PBEsol predicts that trigonal Eu2O2Se (space group P-3m1, No. 164) has a net moment of 12.00 μB/formula unit.
HSE06 predicts that Li2MgGe (space group Fm-3m) has a net moment of 0.00 μB/formula unit.
PBEsol+SOC predicts that Pt7Ni2 (space group P-31m) (remark: other calculations of this phase find no net moment) has a net moment of 2.85 μB/formula unit.
r2SCAN+rVV10 gives NaAlSe2 (space group I-42d) a net moment of 0.00 μB/formula unit.
r2SCAN+SOC predicts that tetragonal Pd2NiIn (space group P4/mmm, No. 123) (remark: another spin order may be lower) has a net moment of 0.69 μB/formula unit.
PBE gives cubic LiNiGa2 (space group Fm-3m, No. 225) a net moment of 0.00 μB/formula unit.
r2SCAN gives monoclinic CsZr10O4N8 (space group P2/m, No. 10) a net moment of 0.00 μB/formula unit.
r2SCAN predicts that tetragonal La2Co5AlB2 (space group P4/mbm, No. 127) has a net moment of 0.68 μB/formula unit.
r2SCAN gives orthorhombic K2PtBiAs (space group Amm2, No. 38) a net moment of 0.00 μB/formula unit.
r2SCAN predicts that K3AgHg2F9 (space group P-3m1) has a net moment of 0.00 μB/formula unit.
r2SCAN+rVV10 gives monoclinic Ge2SiO6 (space group C2/m, No. 12) a net moment of 0.00 μB/formula unit.
LDA (VWN) gives MoCo2 (space group Fd-3m) (remark: another spin order may be lower) a net moment of 1.24 μB/formula unit.